Ag₅AsSe₄Cl₂ [Amm2] by r2SCAN+rVV10 → m*_DOS (electrons) 0.23 m₀, N_C (300 K) 2.8e+18 cm^-3, energy separation to the next conduction band 1.40 eV, effective mass of a hole (m*_h) 1.1 m₀, hole density-of-states effective mass 2.3 m₀, hole effective density of states (Nv) at room temperature 8.7e+19 cm^-3
K₂NpBr₄Cl₂ [C2/m] by r2SCAN+rVV10 → m*_DOS (electrons) 14 m₀, N_C (300 K) 1.4e+21 cm^-3, energy separation to the next conduction band of the same spin 0.01 eV, effective mass of a hole (m*_h) 19 m₀, hole density-of-states effective mass 9.8 m₀, hole effective density of states (Nv) at room temperature 7.7e+20 cm^-3
ThPuO₄ [R3̄m] by r2SCAN meta-GGA → m*_DOS (electrons) 12 m₀, N_C (300 K) 1.1e+21 cm^-3, energy separation to the next conduction band of the same spin 0.00 eV, energy separation to the opposite-spin conduction band minimum 0.94 eV, effective mass of a hole (m*_h) 7.8 m₀, hole density-of-states effective mass 9.4 m₀
CdP₂ [P2₁/c] by r2SCAN meta-GGA → m*_DOS (electrons) 0.30 m₀, N_C (300 K) 4.2e+18 cm^-3, energy separation to the next conduction band 0.47 eV, effective mass of a hole (m*_h) 0.44 m₀, hole density-of-states effective mass 1.2 m₀, hole effective density of states (Nv) at room temperature 3.4e+19 cm^-3
Ga3HfCl7 [Cm] by r2SCAN+rVV10 → m*_DOS (electrons) 5.9 m₀, N_C (300 K) 3.6e+20 cm^-3, energy separation to the next conduction band 0.13 eV, effective mass of a hole (m*_h) 1.2 m₀, hole density-of-states effective mass 2.5 m₀, hole effective density of states (Nv) at room temperature 1e+20 cm^-3
K₂GaAlF₆ [R3̄] by r2SCAN meta-GGA → m*_DOS (electrons) 1.6 m₀, N_C (300 K) 5.3e+19 cm^-3, energy separation to the next conduction band 1.15 eV, effective mass of a hole (m*_h) 6.1 m₀, hole density-of-states effective mass 18 m₀, hole effective density of states (Nv) at room temperature 1.9e+21 cm^-3
Ba₂Ti₆O₁₁N₂ [Cm] by r2SCAN meta-GGA → m*_DOS (electrons) 5.1 m₀, N_C (300 K) 2.9e+20 cm^-3, energy separation to the next conduction band 0.28 eV, effective mass of a hole (m*_h) 4.1 m₀, hole density-of-states effective mass 7.9 m₀, hole effective density of states (Nv) at room temperature 5.6e+20 cm^-3
AgCoF₄ [Cmmm] by r2SCAN+U → m*_DOS (electrons) 9.8 m₀, N_C (300 K) 7.7e+20 cm^-3, energy separation to the next conduction band of the same spin 0.36 eV, effective mass of a hole (m*_h) 3.5 m₀, hole density-of-states effective mass 3.6 m₀, hole effective density of states (Nv) at room temperature 1.7e+20 cm^-3
Ba₃ZnW₂O₉ [C2] by r2SCAN+U → m*_DOS (electrons) 4.5 m₀, N_C (300 K) 2.4e+20 cm^-3, energy separation to the next conduction band of the same spin 0.42 eV, effective mass of a hole (m*_h) 3.9 m₀, hole density-of-states effective mass 3.1 m₀, hole effective density of states (Nv) at room temperature 1.3e+20 cm^-3
SnH₃SBr₃ [Pmc2₁] by r2SCAN+rVV10 → m*_DOS (electrons) 0.49 m₀, N_C (300 K) 8.7e+18 cm^-3, energy separation to the next conduction band 0.21 eV, effective mass of a hole (m*_h) 0.16 m₀, hole density-of-states effective mass 0.17 m₀, hole effective density of states (Nv) at room temperature 1.7e+18 cm^-3
Tl₃NdY₂Se₆ [C2/m] by r2SCAN+rVV10 → m*_DOS (electrons) 3.0 m₀, N_C (300 K) 1.3e+20 cm^-3, energy separation to the next conduction band 0.05 eV, effective mass of a hole (m*_h) 0.29 m₀, hole density-of-states effective mass 0.30 m₀, hole effective density of states (Nv) at room temperature 4.2e+18 cm^-3
TlCdPS₄ [P2₁/m] by r2SCAN+rVV10 → m*_DOS (electrons) 0.42 m₀, N_C (300 K) 6.9e+18 cm^-3, energy separation to the next conduction band 0.99 eV, effective mass of a hole (m*_h) 0.86 m₀, hole density-of-states effective mass 1.7 m₀, hole effective density of states (Nv) at room temperature 5.4e+19 cm^-3
MgNb₂S₄ [Pnnm] by r2SCAN meta-GGA → m*_DOS (electrons) 1.9 m₀, N_C (300 K) 6.7e+19 cm^-3, energy separation to the next conduction band 0.00 eV, effective mass of a hole (m*_h) 0.55 m₀, hole density-of-states effective mass 0.54 m₀, hole effective density of states (Nv) at room temperature 1e+19 cm^-3
Eu₂H₂BrCl [P4mm] by r2SCAN meta-GGA → m*_DOS (electrons) 0.43 m₀, N_C (300 K) 7.1e+18 cm^-3, energy separation to the next conduction band of the same spin 1.03 eV, energy separation to the opposite-spin conduction band minimum 0.48 eV, hole density-of-states effective mass 48 m₀, hole effective density of states (Nv) at room temperature 8.5e+21 cm^-3
Sr₆Sn₂O [P2₁/c] by r2SCAN meta-GGA → m*_DOS (electrons) 0.37 m₀, N_C (300 K) 5.7e+18 cm^-3, energy separation to the next conduction band 0.00 eV, effective mass of a hole (m*_h) 2.8 m₀, hole density-of-states effective mass 5.3 m₀, hole effective density of states (Nv) at room temperature 3e+20 cm^-3
Sm₂H₄S [R3̄m] by r2SCAN meta-GGA → m*_DOS (electrons) 1.8 m₀, N_C (300 K) 6e+19 cm^-3, energy separation to the next conduction band 0.00 eV, effective mass of a hole (m*_h) 0.16 m₀, hole density-of-states effective mass 0.25 m₀, hole effective density of states (Nv) at room temperature 3.2e+18 cm^-3
Tl2Ag2TeS4 [C2/m] by r2SCAN meta-GGA → m*_DOS (electrons) 0.31 m₀, N_C (300 K) 4.3e+18 cm^-3, energy separation to the next conduction band 1.25 eV, effective mass of a hole (m*_h) 1.2 m₀, hole density-of-states effective mass 2.8 m₀, hole effective density of states (Nv) at room temperature 1.2e+20 cm^-3
Rb6HBr3F2 [C2/m] by r2SCAN+rVV10 → m*_DOS (electrons) 0.94 m₀, N_C (300 K) 2.3e+19 cm^-3, energy separation to the next conduction band 1.07 eV, effective mass of a hole (m*_h) 9.5 m₀, hole density-of-states effective mass 7.6 m₀, hole effective density of states (Nv) at room temperature 5.3e+20 cm^-3
Rb₃HfS₃ [C2/m] by r2SCAN+rVV10 → m*_DOS (electrons) 1.2 m₀, N_C (300 K) 3.3e+19 cm^-3, energy separation to the next conduction band 0.22 eV, effective mass of a hole (m*_h) 1.1 m₀, hole density-of-states effective mass 2.9 m₀, hole effective density of states (Nv) at room temperature 1.2e+20 cm^-3
SrSnTa₂O₇ [I4̄m2] by r2SCAN meta-GGA → m*_DOS (electrons) 1.2 m₀, N_C (300 K) 3.2e+19 cm^-3, energy separation to the next conduction band 0.11 eV, effective mass of a hole (m*_h) 1.1 m₀, hole density-of-states effective mass 2.1 m₀, hole effective density of states (Nv) at room temperature 7.7e+19 cm^-3
Rb₂Er₂PaS₆ [C2/m] by r2SCAN+rVV10 → m*_DOS (electrons) 1.8 m₀, N_C (300 K) 5.9e+19 cm^-3, energy separation to the next conduction band of the same spin 0.05 eV, energy separation to the opposite-spin conduction band minimum 0.11 eV, hole density-of-states effective mass 11 m₀, hole effective density of states (Nv) at room temperature 9.7e+20 cm^-3
Cs3MnF6 [I4/mmm] by r2SCAN+U → m*_DOS (electrons) 4.6 m₀, N_C (300 K) 2.5e+20 cm^-3, energy separation to the next conduction band of the same spin 2.92 eV, energy separation to the opposite-spin conduction band minimum 2.01 eV, effective mass of a hole (m*_h) 2.8 m₀, hole density-of-states effective mass 5.9 m₀
C16H10CuN12 [P-1] by r2SCAN+rVV10 → m*_DOS (electrons) 12 m₀, N_C (300 K) 1e+21 cm^-3, energy separation to the next conduction band of the same spin 0.01 eV, energy separation to the opposite-spin conduction band minimum 1.07 eV, effective mass of a hole (m*_h) 16 m₀, hole density-of-states effective mass 8.8 m₀
Ba₃CaF₈ [I4/mmm] by r2SCAN meta-GGA → m*_DOS (electrons) 0.93 m₀, N_C (300 K) 2.3e+19 cm^-3, energy separation to the next conduction band 0.39 eV, effective mass of a hole (m*_h) 4.6 m₀, hole density-of-states effective mass 11 m₀, hole effective density of states (Nv) at room temperature 9.2e+20 cm^-3
C₁₀H₉ClN₂O₄ [P2₁] by r2SCAN+rVV10 → m*_DOS (electrons) 16 m₀, N_C (300 K) 1.7e+21 cm^-3, energy separation to the next conduction band 0.00 eV, effective mass of a hole (m*_h) 7.5 m₀, hole density-of-states effective mass 16 m₀, hole effective density of states (Nv) at room temperature 1.6e+21 cm^-3
Bi3V16O32 [P1] by r2SCAN+U → m*_DOS (electrons) 3.3 m₀, N_C (300 K) 1.5e+20 cm^-3, energy separation to the next conduction band of the same spin 0.07 eV, energy separation to the opposite-spin conduction band minimum 0.16 eV, effective mass of a hole (m*_h) 15 m₀, hole density-of-states effective mass 8.5 m₀
SrTi2O5 [C2] by r2SCAN meta-GGA → m*_DOS (electrons) 1.2 m₀, N_C (300 K) 3.3e+19 cm^-3, energy separation to the next conduction band 0.16 eV, effective mass of a hole (m*_h) 4.8 m₀, hole density-of-states effective mass 6.8 m₀, hole effective density of states (Nv) at room temperature 4.4e+20 cm^-3
C₅H₉N₃ [P2₁2₁2₁] by r2SCAN+rVV10 → m*_DOS (electrons) 10 m₀, N_C (300 K) 8.3e+20 cm^-3, energy separation to the next conduction band 0.00 eV, effective mass of a hole (m*_h) 5.0 m₀, hole density-of-states effective mass 4.2 m₀, hole effective density of states (Nv) at room temperature 2.2e+20 cm^-3